Cs11La13N2S23 (space group Pm)
functional: r²SCAN
total spin moment: 0.00 μB per formula unit

Sr3ReCrO7 (space group No. 107)
functional: r²SCAN
total spin moment: 0.00 μB per formula unit

MgNi12Al3 (space group No. 123)
functional: r²SCAN
total spin moment: 4.04 μB per formula unit

(CO2)(C3N3Cl3) (space group No. 44)
functional: r2SCAN+D4
total spin moment: 0.00 μB per formula unit

2H-CdI2 (space group No. 164)
functional: r2SCAN+rVV10
total spin moment: 0.00 μB per formula unit

Gd2Ti2O7 pyrochlore
functional: HSE
total spin moment: 0.00 μB per formula unit

MgCrP (space group No. 166)
functional: r²SCAN
total spin moment: 0.00 μB per formula unit

EuThSi2O7 (space group No. 5)
functional: r²SCAN
total spin moment: 7.00 μB per formula unit

Ba2FeO3 (space group No. 71)
functional: r2SCAN-L
remark: other calculations of this phase find no net moment
total spin moment: 3.00 μB per formula unit

Cs5NiAs2 (space group No. 164)
functional: r²SCAN
total spin moment: 0.00 μB per formula unit

CuB2O4 (space group I-42d)
functional: r2SCAN0
total spin moment: 0.67 μB per formula unit

W2CoIr3 (space group No. 166)
functional: r²SCAN
remark: not the ground state
total spin moment: 2.30 μB per formula unit

AcO (space group Fm-3m)
functional: GGA-PBE
total spin moment: 0.00 μB per formula unit

KF (space group No. 194)
functional: r2SCAN+rVV10
total spin moment: 0.00 μB per formula unit

In2PbFeCl6 (space group R-3)
functional: MS-B86bl
remark: another spin order may be lower
total spin moment: 4.0 μB per formula unit

MnFe2PdCo2 (space group No. 10)
functional: r²SCAN
remark: another spin order may be lower
total spin moment: 14.15 μB per formula unit